HfZr2Ru4Ge4 [Immm] by HSE -> cell volume V 358.1 Å³, number of formula units Z 2, volume per atom 16.28 Å³
HfTaC2 [P4/mmm] by GGA-PBEsol -> cell volume 46.01 Å³, number of formula units Z 1
CoCuAl [F-43m] by EAM (force field) -> conventional cell volume 184.1 Å³, number of formula units Z 4
InGa2N3 [Cmc21] by PET-MAD-S 1.6 (machine-learned potential) -> unit cell volume 302.7 Å³, number of atoms in the cell 24
Pb2SnTiO6 [P4mm] by MACE-MPA-0 (machine-learned potential) -> volume of the conventional unit cell (Z = 1) 138.2 Å³, volume per atom 13.82 Å³
Ba2TiMnSe6 [P-3m1] by SevenNet-l3i5 (machine-learned potential) (remark: not the ground state) -> unit cell volume (Z = 1) 260.5 Å³, volume per atom 26.05 Å³
hexagonal PtSn by HSEsol -> cell volume (4 atoms) 78.64 Å³
Fe3SeO6 [R3] by PET-OMat-S (machine-learned potential) -> unit cell volume (hexagonal axes) 339.4 Å³, number of formula units Z 3